SnPt2Ge2 (No. 12) by r2SCAN meta-GGA -> E_hull 59 meV atom⁻¹, E_coh per atom 4.86 eV per atom, density of states at the Fermi level 0.36 per eV per atom, bare Sommerfeld coefficient 4.25 mJ/(mol K²), theoretical density 11.45 g/cc, formation enthalpy with spin-orbit coupling -0.367 eV per atom
RuTiBaO6 (No. 162), P = 1.5 GPa by PBEsol+DMFT -> γel 10.728 mJ/(mol K²)
Cr2Rb2O7 (No. 15) by r2SCAN meta-GGA -> vibrational entropy S_vib at T = 50 K 54 J/(mol K), vibrational entropy S_vib at T = 100 K 124 J/(mol K), vibrational entropy S_vib at T = 200 K 229 J/(mol K), vibrational entropy S_vib at T = 298 K 306 J/(mol K), vibrational entropy S_vib at T = 600 K 465 J/(mol K), vibrational entropy S_vib at T = 1000 K 596 J/(mol K)
MoInN2 (No. 166) by PBEsol+DMFT -> γel 6.948 mJ/(mol K²)
Zn3Au2Cu (No. 65) by r2SCAN meta-GGA -> E_hull 16 meV atom⁻¹, E_coh per atom 2.70 eV per atom, density of states at the Fermi level 0.24 per eV per atom, bare Sommerfeld coefficient 3.36 mJ/(mol K²), theoretical density 12.35 g/cc, formation enthalpy with spin-orbit coupling -0.186 eV per atom
Al2Fe2Y2C (No. 12) by r2SCAN meta-GGA -> E_hull 73 meV atom⁻¹, E_coh per atom 4.96 eV per atom, density of states at the Fermi level 0.41 per eV per atom, bare Sommerfeld coefficient 6.86 mJ/(mol K²), theoretical density 4.87 g/cc
Rh6SrSiAs3 (No. 187) by r2SCAN meta-GGA -> E_hull 0.0 meV atom⁻¹, E_coh per atom 5.13 eV per atom, density of states at the Fermi level 0.43 per eV per atom, bare Sommerfeld coefficient 11.1 mJ/(mol K²), theoretical density 9.34 g/cc
Rh4Hf (No. 87) by r2SCAN meta-GGA -> E_hull 97 meV atom⁻¹, E_coh per atom 6.15 eV per atom, density of states at the Fermi level 0.72 per eV per atom, bare Sommerfeld coefficient 8.50 mJ/(mol K²), theoretical density 13.17 g/cc, formation enthalpy with spin-orbit coupling -0.529 eV per atom
AlZn2Zr3 (No. 123) by r2SCAN meta-GGA -> E_hull 52 meV atom⁻¹, E_coh per atom 4.29 eV per atom, density of states at the Fermi level 0.66 per eV per atom, bare Sommerfeld coefficient 9.30 mJ/(mol K²), theoretical density 6.42 g/cc
AgCo2Ru (No. 156) by PBEsol+DMFT -> γel 62.88 mJ/(mol K²)
LaMgRu (Cmce) by r2SCAN meta-GGA -> E_hull 0.0 meV atom⁻¹, E_coh per atom 4.22 eV per atom, density of states at the Fermi level 0.67 per eV per atom, bare Sommerfeld coefficient 4.71 mJ/(mol K²), theoretical density 6.07 g/cc
SrAuZn2In (Imm2) by r2SCAN meta-GGA -> E_hull 46 meV atom⁻¹, E_coh per atom 2.57 eV per atom, density of states at the Fermi level 0.49 per eV per atom, bare Sommerfeld coefficient 5.75 mJ/(mol K²), theoretical density 7.87 g/cc, formation enthalpy with spin-orbit coupling -0.463 eV per atom
Ga2Sr2O5 (No. 61) by r2SCAN meta-GGA -> vibrational entropy S_vib at T = 50 K 15.3 J/(mol K), vibrational entropy S_vib at T = 100 K 56.7 J/(mol K), vibrational entropy S_vib at T = 200 K 137.7 J/(mol K), vibrational entropy S_vib at T = 298 K 203.4 J/(mol K), vibrational entropy S_vib at T = 600 K 342.0 J/(mol K), vibrational entropy S_vib at T = 1000 K 451.8 J/(mol K)
NaCu2PdCl6 (R-3) by r2SCAN meta-GGA -> E_hull 63 meV atom⁻¹, E_coh per atom 2.99 eV per atom, density of states at the Fermi level 0.42 per eV per atom, bare Sommerfeld coefficient 9.9 mJ/(mol K²), theoretical density 3.50 g/cc
Cs3OBr (No. 194) by r2SCAN+rVV10 -> Cv(50 K) 80.0 J/(mol K), Cv(100 K) 103.5 J/(mol K), Cv(200 K) 117.5 J/(mol K), Cv(298 K) 121.0 J/(mol K), Cv(600 K) 124.0 J/(mol K), Cv(1000 K) 124.5 J/(mol K)
Fe5MoV6 (No. 71) by r2SCAN meta-GGA -> E_hull 56 meV atom⁻¹, E_coh per atom 4.81 eV per atom, density of states at the Fermi level 0.77 per eV per atom, bare Sommerfeld coefficient 21.7 mJ/(mol K²), theoretical density 7.26 g/cc